Calculated properties

Calculations on Nb3AlC2 (space group P63/mmc) with r2SCAN yield a conventional cell volume (12 atoms) of 161.3 Å³ and a volume per atom of 13.44 Å³. Calculations on Pb4SSe3 (space group Pmm2) with r2SCAN yield a volume of the conventional unit cell of 228.9 Å³ and a number of formula units Z of 1.